With r2SCAN, we obtain for RbGdCu2P2 in P-3m1 a minimum copper–phosphorus bond distance d_min of 2.32 Å, a minimum gadolinium–phosphorus bond distance d_min of 2.95 Å and a minimum rubidium–copper bond distance d_min of 3.51 Å.